Simulation summary

r2SCAN gives Zr2Mo3O10 in P-1 a unit cell volume of 345.3 Å³, a number of formula units Z of 2 and a volume per atom of 11.51 Å³.